| formula | symmetry | theory | result |
|---|---|---|---|
| Ba2Ag5In4 | Fmmm | r2SCAN | hull distance 68 meV atom⁻¹; E_coh 2.84 eV atom⁻¹; DOS(E_F) 0.42 per eV per atom; γ_band 10.9 mJ/(mol K²); mass per unit volume 7.28 g cm⁻³ |
| Hf2TiIn | P4/mmm | r2SCAN | hull distance 21 meV atom⁻¹; E_coh 5.12 eV atom⁻¹; DOS(E_F) 0.72 per eV per atom; γ_band 6.80 mJ/(mol K²); mass per unit volume 10.49 g cm⁻³; heat of formation with spin-orbit effects included -0.169 eV atom⁻¹ |
| La2Rh2Sb | Immm | r2SCAN | hull distance 68 meV atom⁻¹; E_coh 5.24 eV atom⁻¹; DOS(E_F) 0.45 per eV per atom; γ_band 5.35 mJ/(mol K²); mass per unit volume 8.63 g cm⁻³; heat of formation with spin-orbit effects included -0.982 eV atom⁻¹ |
| LaSi3 | P63/mmc | r2SCAN | hull distance 143 meV atom⁻¹; E_coh 4.87 eV atom⁻¹; DOS(E_F) 0.34 per eV per atom; γ_band 3.16 mJ/(mol K²); mass per unit volume 4.67 g cm⁻³ |
| Cr2Ir3B5 | Imm2 | r2SCAN | hull distance 42 meV atom⁻¹; E_coh 6.21 eV atom⁻¹; DOS(E_F) 0.31 per eV per atom; γ_band 7.3 mJ/(mol K²); mass per unit volume 12.24 g cm⁻³; heat of formation with spin-orbit effects included -0.278 eV atom⁻¹ |
| MoFe5 | F-43m | r2SCAN | hull distance 173 meV atom⁻¹; E_coh 4.65 eV atom⁻¹; DOS(E_F) 1.08 per eV per atom; γ_band 15.24 mJ/(mol K²); mass per unit volume 8.31 g cm⁻³ |
| Sr2Pt2Ge | Fdd2 | r2SCAN | hull distance 18 meV atom⁻¹; E_coh 4.71 eV atom⁻¹; DOS(E_F) 0.34 per eV per atom; γ_band 4.00 mJ/(mol K²); mass per unit volume 8.95 g cm⁻³; heat of formation with spin-orbit effects included -0.909 eV atom⁻¹ |
| YSc2AuN | P4/mmm | r2SCAN | hull distance 89 meV atom⁻¹; E_coh 5.30 eV atom⁻¹; DOS(E_F) 0.59 per eV per atom; γ_band 7.00 mJ/(mol K²); mass per unit volume 7.05 g cm⁻³; heat of formation with spin-orbit effects included -1.246 eV atom⁻¹ |